DFT results

formula; space group; system; functional; donor level below the CBM (HSE06) [eV]; deepest defect level from the nearest band edge (HSE06) [eV]
zinc-blende BP; F-43m; interstitial H; the study of a defect in HSE06 (with r²SCAN's lattice and size correction); 0.74; 0.74